Calculated properties

Within PET-OMat-S (machine-learned potential), monoclinic Ba2CaMgZn2Se6 (C2/m, No. 12) is found to have a volume of the unit cell of 654.7 Å³, a number of formula units Z of 2 and a volume per atom of 27.28 Å³.
trigonal Cs3RbOs2O8 (P-3m1, No. 164) was studied in DFT (r2SCAN), where its volume of the unit cell equals 313.2 Å³ and its number of formula units Z equals 1.